{"formula": "CuTa4Ge", "sg": "No. 97", "xc": "r²SCAN", "distance to the convex hull [meV per atom]": 0.0, "crystal binding energy relative to isolated atoms [eV/atom]": 6.86, "density of states at the Fermi level [per eV per atom]": 0.51, "Sommerfeld parameter γ from the bare DOS at EF [mJ/(mol K²)]": 7.26, "calculated density [g/cm3]": 14.62, "spin-orbit-corrected formation energy per atom [eV/atom]": -0.262}
{"formula": "Ir5TiP", "sg": "No. 123", "xc": "PBEsol+DMFT", "electronic specific heat coefficient [mJ/(mol K²)]": 8.029}
{"formula": "Rh6IrAl", "sg": "P4/mmm", "xc": "r²SCAN", "distance to the convex hull [meV per atom]": 30, "crystal binding energy relative to isolated atoms [eV/atom]": 5.69, "density of states at the Fermi level [per eV per atom]": 0.76, "Sommerfeld parameter γ from the bare DOS at EF [mJ/(mol K²)]": 14.32, "calculated density [g/cm3]": 12.62, "spin-orbit-corrected formation energy per atom [eV/atom]": -0.276}
{"formula": "Y2RuSnSi", "sg": "C2/m", "xc": "r²SCAN", "distance to the convex hull [meV per atom]": 54, "crystal binding energy relative to isolated atoms [eV/atom]": 5.36, "density of states at the Fermi level [per eV per atom]": 0.51, "Sommerfeld parameter γ from the bare DOS at EF [mJ/(mol K²)]": 6.05, "calculated density [g/cm3]": 6.46, "spin-orbit-corrected formation energy per atom [eV/atom]": -0.870}
{"formula": "Ba6TlTe2I3", "sg": "No. 12", "xc": "r²SCAN+rVV10", "distance to the convex hull [meV per atom]": 16, "crystal binding energy relative to isolated atoms [eV/atom]": 3.70, "density of states at the Fermi level [per eV per atom]": 0.36, "Sommerfeld parameter γ from the bare DOS at EF [mJ/(mol K²)]": 10.2, "calculated density [g/cm3]": 5.20, "spin-orbit-corrected formation energy per atom [eV/atom]": -1.617}
{"formula": "BeHg3S4", "sg": "No. 121", "case": "element: Hg", "xc": "r²SCAN, harmonic", "first phonon band gap edge ratio from r2SCAN (upper/lower, 1 when there is no gap)": 1.73, "zero-point energy (r2SCAN) [meV per atom]": 37.6, "DFT (r2SCAN) vibrational entropy at T = 298 K [J/(mol K)]": 295.2, "average vibrational frequency of Hg (r2SCAN) [1/cm]": 56, "⟨F⟩_Hg (r²SCAN) [N/m]": 68, "one-dimensional root-mean-square displacement of mercury at 0 K from r2SCAN [Å]": 0.0463}
{"formula": "Mg2PdIn5", "sg": "Cmcm", "xc": "r²SCAN", "distance to the convex hull [meV per atom]": 32, "crystal binding energy relative to isolated atoms [eV/atom]": 2.67, "density of states at the Fermi level [per eV per atom]": 0.33, "Sommerfeld parameter γ from the bare DOS at EF [mJ/(mol K²)]": 6.24, "calculated density [g/cm3]": 6.76}
{"formula": "CuNi4Y", "sg": "No. 65", "xc": "r²SCAN", "distance to the convex hull [meV per atom]": 13, "crystal binding energy relative to isolated atoms [eV/atom]": 4.70, "density of states at the Fermi level [per eV per atom]": 0.78, "Sommerfeld parameter γ from the bare DOS at EF [mJ/(mol K²)]": 11.10, "calculated density [g/cm3]": 7.97}
{"formula": "Co2Cr(001) surface", "sg": "No. 63", "case": "5.9 Å film", "xc": "PBEsol+DMFT", "electronic specific heat coefficient [mJ/(mol K²)]": 18.522}
{"formula": "Mg2NiRhSb2", "sg": "Ibam", "xc": "r²SCAN", "distance to the convex hull [meV per atom]": 56, "crystal binding energy relative to isolated atoms [eV/atom]": 3.57, "density of states at the Fermi level [per eV per atom]": 0.55, "Sommerfeld parameter γ from the bare DOS at EF [mJ/(mol K²)]": 7.80, "calculated density [g/cm3]": 6.65, "spin-orbit-corrected formation energy per atom [eV/atom]": -0.463}
{"formula": "Y2Pt8As", "sg": "Amm2", "xc": "r²SCAN", "distance to the convex hull [meV per atom]": 24, "crystal binding energy relative to isolated atoms [eV/atom]": 5.99, "density of states at the Fermi level [per eV per atom]": 0.40, "Sommerfeld parameter γ from the bare DOS at EF [mJ/(mol K²)]": 10.4, "calculated density [g/cm3]": 14.86, "spin-orbit-corrected formation energy per atom [eV/atom]": -0.822}
{"formula": "Ta2ZnO6", "sg": "No. 44", "xc": "r²SCAN", "lattice vibrational entropy at 50 K [J/(mol K)]": 14.4, "lattice vibrational entropy at 100 K [J/(mol K)]": 47.7, "lattice vibrational entropy at 200 K [J/(mol K)]": 121.5, "lattice vibrational entropy at 298 K [J/(mol K)]": 183.6, "lattice vibrational entropy at 600 K [J/(mol K)]": 317.7, "lattice vibrational entropy at 1000 K [J/(mol K)]": 426.6}
{"formula": "Ni2RhTi", "sg": "No. 123", "xc": "PBEsol+DMFT", "electronic specific heat coefficient [mJ/(mol K²)]": 17.732}
{"formula": "Ni2BaAs4", "sg": "No. 139", "xc": "r²SCAN", "distance to the convex hull [meV per atom]": 61, "crystal binding energy relative to isolated atoms [eV/atom]": 3.80, "density of states at the Fermi level [per eV per atom]": 0.39, "Sommerfeld parameter γ from the bare DOS at EF [mJ/(mol K²)]": 6.44, "calculated density [g/cm3]": 6.24}
{"formula": "CuNiCoAl", "sg": "No. 47", "xc": "PBEsol+DMFT", "electronic specific heat coefficient [mJ/(mol K²)]": 15.944}
{"formula": "Au5Sn:Cu,In (10 Cu_Au per 20 Au sites, 2 In_Sn per 4 Sn sites)", "xc": "r²SCAN", "volume change vs. the unreacted elements [%]": -4.96, "formation energy relative to the pure elements [eV/atom]": -0.0488, "reaction energy for formation from competing phases [eV/atom]": 0.058}
{"formula": "CaNi2In3", "sg": "Cmcm", "xc": "r²SCAN", "distance to the convex hull [meV per atom]": 79, "crystal binding energy relative to isolated atoms [eV/atom]": 3.39, "density of states at the Fermi level [per eV per atom]": 0.45, "Sommerfeld parameter γ from the bare DOS at EF [mJ/(mol K²)]": 6.36, "calculated density [g/cm3]": 7.06}
{"formula": "La3PI3", "sg": "No. 214", "xc": "r²SCAN+rVV10", "distance to the convex hull [meV per atom]": 0.0, "crystal binding energy relative to isolated atoms [eV/atom]": 4.66, "density of states at the Fermi level [per eV per atom]": 0.59, "Sommerfeld parameter γ from the bare DOS at EF [mJ/(mol K²)]": 9.73, "calculated density [g/cm3]": 5.69, "spin-orbit-corrected formation energy per atom [eV/atom]": -1.703}
{"formula": "Bi12TiO20", "sg": "I23", "xc": "r²SCAN, quasi-harmonic to first order, at constant pressure, with the electrons' part, if any", "r2SCAN-calculated heat capacity Cp at 300 K [J/(mol K)]": 710}
{"formula": "InBi5", "sg": "Cmmm", "xc": "r²SCAN+rVV10", "distance to the convex hull [meV per atom]": 163, "crystal binding energy relative to isolated atoms [eV/atom]": 2.41, "density of states at the Fermi level [per eV per atom]": 0.58, "Sommerfeld parameter γ from the bare DOS at EF [mJ/(mol K²)]": 8.16, "calculated density [g/cm3]": 10.41, "spin-orbit-corrected formation energy per atom [eV/atom]": 0.151}
{"formula": "Ga3ZnCu12", "sg": "No. 123", "xc": "r²SCAN", "distance to the convex hull [meV per atom]": 7, "crystal binding energy relative to isolated atoms [eV/atom]": 3.64, "density of states at the Fermi level [per eV per atom]": 0.31, "Sommerfeld parameter γ from the bare DOS at EF [mJ/(mol K²)]": 11.5, "calculated density [g/cm3]": 8.91}
{"formula": "TeO3", "sg": "R-3c", "xc": "r²SCAN", "wavenumber of the lowest-lying optical phonon at the Brillouin zone centre (negative if imaginary) [1/cm]": 228.7, "average linear thermal expansion coefficient at 300 K [10⁻⁶/K]": 7.331, "linear thermal expansion coefficient perpendicular to the c axis at 300 K [10⁻⁶/K]": 8.708, "c-axis coefficient of thermal expansion (CTE) at 300 K [10⁻⁶/K]": 4.577, "Grüneisen parameter at 300 K": 0.912, "isobaric heat capacity Cp at T = 300 K [J/(mol K)]": 70.96}
{"formula": "Ni3In7:Cu,Bi (2 Cu_Ni per 6 Ni sites, 6 Bi_In per 14 In sites)", "xc": "r²SCAN", "remark": "it fails the test of stability", "volume change vs. the unreacted elements [%]": -7.68, "formation energy relative to the pure elements [eV/atom]": 0.0123, "reaction energy for formation from competing phases [eV/atom]": 0.13}
{"formula": "In6PdCa2", "sg": "No. 164", "xc": "r²SCAN", "distance to the convex hull [meV per atom]": 86, "crystal binding energy relative to isolated atoms [eV/atom]": 2.99, "density of states at the Fermi level [per eV per atom]": 0.44, "Sommerfeld parameter γ from the bare DOS at EF [mJ/(mol K²)]": 9.27, "calculated density [g/cm3]": 6.50}
{"formula": "CuBaSi3", "sg": "No. 107", "xc": "r²SCAN", "distance to the convex hull [meV per atom]": 75, "crystal binding energy relative to isolated atoms [eV/atom]": 4.24, "density of states at the Fermi level [per eV per atom]": 0.19, "Sommerfeld parameter γ from the bare DOS at EF [mJ/(mol K²)]": 2.25, "calculated density [g/cm3]": 4.89}
{"formula": "Pt3Ni2", "sg": "No. 213", "case": "double counting: fixed, bands: pbesol, kelvin: 600", "xc": "PBEsol+DMFT at 600 K with a fixed double counting", "magnetic-ion share of the DMFT DOS at the gap edge where that share is smaller (0 if gapless or if a wide band sets the gap) [%]": 0.00, "electronic heat capacity coefficient by DMFT [mJ/(mol K²)]": 58.5}
{"formula": "SiB0.326C0.239N0.609 glass (mass density 2.865 g cm⁻³)", "xc": "r²SCAN+rVV10", "remark": "a learned potential made the glass", "phonon entropy at 300 K [k_B per atom]": 1.35, "ZPVE [meV per atom]": 103}
{"formula": "ordered Hg0.5Zn0.5Te", "sg": "No. 31", "xc": "r²SCAN+rVV10", "heat capacity at 50 K and constant volume [J/(mol K)]": 25.8, "heat capacity at 100 K and constant volume [J/(mol K)]": 40.2, "heat capacity at 200 K and constant volume [J/(mol K)]": 47.0, "heat capacity at 298 K and constant volume [J/(mol K)]": 48.6, "heat capacity at 600 K and constant volume [J/(mol K)]": 49.6, "heat capacity at 1000 K and constant volume [J/(mol K)]": 49.8}
{"formula": "Ti2Ru", "sg": "No. 139", "xc": "PET-OMAD-S (machine-learned potential)", "wavenumber of the lowest-lying optical phonon at the Brillouin zone centre (negative if imaginary) [1/cm]": 197.2, "average linear thermal expansion coefficient at 300 K [10⁻⁶/K]": 9.216, "linear thermal expansion coefficient perpendicular to the c axis at 300 K [10⁻⁶/K]": 8.561, "c-axis coefficient of thermal expansion (CTE) at 300 K [10⁻⁶/K]": 10.53, "Grüneisen parameter at 300 K": 1.678, "isobaric heat capacity Cp at T = 300 K [J/(mol K)]": 69.75}
{"formula": "YCo2RhB2", "sg": "Cmmm", "xc": "r²SCAN", "distance to the convex hull [meV per atom]": 31, "crystal binding energy relative to isolated atoms [eV/atom]": 5.76, "density of states at the Fermi level [per eV per atom]": 0.26, "Sommerfeld parameter γ from the bare DOS at EF [mJ/(mol K²)]": 3.66, "calculated density [g/cm3]": 7.95}
{"formula": "Al20.6Si16.8O58.9N3.8 glass", "xc": "r²SCAN+rVV10", "remark": "a learned potential made the glass", "phonon entropy at 300 K [k_B per atom]": 1.64, "ZPVE [meV per atom]": 97.9}
{"formula": "LuTe", "sg": "No. 187", "xc": "GGA-PBEsol", "entropy at 298.15 K [J/(mol K)]": 89.76}